{"compound": "amorphous Si2N2O", "system": "Cd on Si's site, mean over sites", "method": "HSE06", "remark": "this method failed its lab check in oxides; a learned potential made the glass; the carrier often lies away from the defect", "transition level above valence band (0/-2) [eV]": 1.65, "transition level below conduction band (0/-2) [eV]": 3.03}
{"compound": "amorphous Al2O3", "system": "interstitial Zn, mean over sites", "method": "r²SCAN", "remark": "the same calculation in HSE06 failed its lab check; a learned potential made the glass", "transition level above valence band (+2/+1) [eV]": 2.77, "transition level above valence band (+1/0) [eV]": 2.42, "transition level above valence band (+2/0) [eV]": 2.59}
{"compound": "rhombohedral Ba2SrTeO6", "space_group": "#148", "system": "oxygen vacancy defect (Vac_O)", "method": "DD-RSH-CAM", "remark": "further charges may be stable", "transition level above valence band (+2/0) [eV]": 3.78, "transition level below conduction band (+2/0) [eV]": 3.22}
{"compound": "Al3NO3 glass", "system": "fluorine at an interstitial site (F_i), site-averaged", "method": "HSE06", "remark": "this method failed its lab check in oxides; a learned potential made the glass; the carrier often lies away from the defect", "transition level above valence band (0/-1) [eV]": 1.40, "transition level below conduction band (0/-1) [eV]": 3.17}
{"compound": "orthorhombic Mo2O4(P2O7)", "space_group": "#62", "system": "oxygen vacancy defect (Vac_O), Wyckoff 4c, x = 0.05, y = 0.25, z = 0.08", "method": "HSE06", "remark": "further charges may be stable", "transition level above valence band (+2/+1) [eV]": 1.78, "transition level below conduction band (+2/+1) [eV]": 2.44, "transition level above valence band (+1/0) [eV]": 3.25}
{"compound": "rhombohedral ordered Ga0.5Al1.5O3", "space_group": "#148", "system": "aluminum interstitial (Al_i)", "method": "HSE06", "transition level above valence band (+3/+1) [eV]": 5.31, "transition level below conduction band (+3/+1) [eV]": 1.57}
{"compound": "β-Si3N4", "space_group": "#176", "system": "iron replacing silicon (Fe_Si)", "method": "r2SCAN with HSE06 band edges", "transition level above valence band (+1/0) [eV]": 0.49, "transition level below conduction band (+1/0) [eV]": 5.28, "transition level above valence band (0/-1) [eV]": 1.24, "transition level below conduction band (0/-1) [eV]": 4.53, "transition level above valence band (-1/-2) [eV]": 4.03, "transition level below conduction band (-1/-2) [eV]": 1.74}
{"compound": "orthorhombic K2LiAlP2", "space_group": "#72", "system": "cobalt replacing lithium (Co_Li)", "method": "r2SCAN with HSE06 band edges", "remark": "further charges may be stable", "transition level above valence band (+1/0) [eV]": 0.91, "transition level below conduction band (+1/0) [eV]": 1.73, "transition level above valence band (0/-1) [eV]": 2.56, "transition level below conduction band (0/-1) [eV]": 0.08}
{"compound": "amorphous Sc2O3", "system": "interstitial C, mean over sites", "method": "HSE06", "remark": "this method failed its lab check; a learned potential made the glass", "transition level above valence band (+2/-1) [eV]": 3.57, "transition level below conduction band (+2/-1) [eV]": 1.92, "transition level above valence band (+2/-2) [eV]": 3.61, "transition level below conduction band (+2/-2) [eV]": 1.87}
{"compound": "baddeleyite-type NbON", "system": "hydrogen at an interstitial site (H_i)", "method": "HSE06", "transition level above valence band (+1/0) [eV]": 2.74, "transition level below conduction band (+1/0) [eV]": 0.02}
{"compound": "chalcopyrite CuAlS2", "system": "antisite sulfur on the aluminum sublattice (S_Al)", "method": "HSE06", "transition level above valence band (0/-1) [eV]": 1.12, "transition level below conduction band (0/-1) [eV]": 2.04, "transition level above valence band (-1/-2) [eV]": 1.71, "transition level below conduction band (-1/-2) [eV]": 1.44}
{"compound": "triclinic SrSc2(SeO3)4", "space_group": "#2", "system": "oxygen vacancy defect (Vac_O), Wyckoff site 2i, x = 0.15, y = 0.65, z = 0.9", "method": "r2SCAN with HSE06 band edges", "remark": "further charges may be stable", "transition level above valence band (+2/+1) [eV]": 1.97, "transition level below conduction band (+2/+1) [eV]": 3.66, "transition level above valence band (+1/0) [eV]": 2.49, "transition level below conduction band (+1/0) [eV]": 3.14}
{"compound": "trigonal Mg2CdO3", "space_group": "#164", "system": "hydrogen at an interstitial site (H_i)", "method": "HSE06", "transition level above valence band (+1/0) [eV]": 3.62, "transition level below conduction band (+1/0) [eV]": 0.03}
{"compound": "HgZn2Te3", "space_group": "Cc", "system": "Li on Hg's site", "method": "HSE06", "transition level above valence band (0/-1) [eV]": 0.03, "transition level below conduction band (0/-1) [eV]": 1.41}
{"compound": "La2Si2O7 glass", "system": "hydrogen at an interstitial site (H_i), site-averaged", "method": "r²SCAN", "remark": "the same calculation in HSE06 failed its lab check; a learned potential made the glass", "transition level above valence band (+1/0) [eV]": 4.20, "transition level above valence band (0/-1) [eV]": 1.67, "transition level above valence band (+1/-1) [eV]": 2.93}
{"compound": "Ga2O3 glass", "system": "sulfur replacing oxygen (S_O), site-averaged", "method": "r²SCAN", "remark": "the same calculation in HSE06 failed its lab check; a learned potential made the glass", "transition level above valence band (+2/+1) [eV]": 1.56, "transition level above valence band (+1/0) [eV]": 0.50, "transition level above valence band (+2/0) [eV]": 1.03}
{"compound": "Al2HfO5 glass", "system": "holes trapped by the film itself, site-averaged", "method": "HSE06", "remark": "this method failed its lab check; a learned potential made the glass", "transition level above valence band (+2/+1) [eV]": 0.89, "transition level below conduction band (+2/+1) [eV]": 4.84, "transition level above valence band (+1/0) [eV]": 0.83, "transition level below conduction band (+1/0) [eV]": 4.91, "transition level above valence band (+2/0) [eV]": 0.86, "transition level below conduction band (+2/0) [eV]": 4.87}
{"compound": "rhombohedral K2Ge(IO3)6", "space_group": "#148", "system": "arsenic replacing germanium (As_Ge)", "method": "r2SCAN with HSE06 band edges", "transition level above valence band (+1/-1) [eV]": 2.98, "transition level below conduction band (+1/-1) [eV]": 1.55}
{"compound": "α-Ga4GeO8", "space_group": "C2/m", "system": "Mg on Ga's site, site 4i at 0.24 0 0.64", "method": "r2SCAN with HSE06 band edges", "remark": "further charges may be stable", "transition level above valence band (0/-1) [eV]": 1.41, "transition level below conduction band (0/-1) [eV]": 2.84}
{"compound": "monoclinic HfO2", "space_group": "#14", "system": "copper at an interstitial site complexed with nitrogen replacing oxygen (Cu_i–N_O)", "method": "HSE06", "remark": "the host may rearrange around N_O–Cu_i(+6); N_O–Cu_i(+6) may not be converged; N_O–Cu_i(+5) may not be converged", "transition level above valence band (+6/+5) [eV]": 0.79, "transition level below conduction band (+6/+5) [eV]": 4.90}
{"compound": "orthorhombic LaInO3", "space_group": "Pnma", "system": "interstitial In", "method": "r2SCAN with HSE06 band edges", "remark": "further charges may be stable", "transition level above valence band (+3/+1) [eV]": 3.05, "transition level below conduction band (+3/+1) [eV]": 1.25}
{"compound": "monoclinic BaPtCl6", "space_group": "#15", "system": "barium vacancy defect (Vac_Ba)", "method": "r2SCAN+rVV10 with HSE06 band edges", "transition level above valence band (-1/-2) [eV]": 1.71, "transition level below conduction band (-1/-2) [eV]": 1.39}
{"compound": "Cd3BeSe4", "space_group": "P-43m", "system": "Be vacancy", "method": "HSE06", "remark": "further charges may be stable", "transition level above valence band (+2/0) [eV]": 0.60, "transition level below conduction band (+2/0) [eV]": 1.52, "transition level above valence band (0/-2) [eV]": 0.74, "transition level below conduction band (0/-2) [eV]": 1.39}
{"compound": "orthorhombic Ca2Al2Sn2O9", "space_group": "#60", "system": "lithium replacing calcium (Li_Ca)", "method": "HSE06", "remark": "further charges may be stable", "transition level above valence band (0/-1) [eV]": 1.08, "transition level below conduction band (0/-1) [eV]": 3.75}